Compound & Space group & Theory & Result \\
\hline
27R-SiC & R3m & MACE-MPA-0+D3(BJ) (machine-learned potential) & unit-cell volume (hexagonal axes, 54 atoms) 559.4 Å³; volume per atom 10.36 Å³ \\
alpha-As$_4$S$_4$ & - & r2SCAN+rVV10 & unit-cell volume 800.3 Å³; number of atoms in the cell 32 \\
ZrTa$_5$ & Cmmm & GGA-PBEsol & unit-cell volume (Z = 2) 219.2 Å³ \\
B19 MoRh & Pmma & r²SCAN & unit-cell volume 57.92 Å³; number of atoms in the cell 4 \\
TiNbAuGa & Pmmm & r²SCAN & unit-cell volume (Z = 1) 65.92 Å³ \\
CoCuO₈Rh₄ & F4̄3m & CHGNet 0.3.0 (machine-learned potential) & unit-cell volume 641.1 Å³; number of formula units Z 4 \\
TaTiN$_2$ & P321 & SG4 & unit-cell volume (12 atoms) 128.9 Å³; volume per atom 10.74 Å³ \\
ZnAl$_2$O$_4$ spinel & - & r2SCAN+D3(BJ)-ATM & unit-cell volume 524.1 Å³; number of formula units Z 8 \\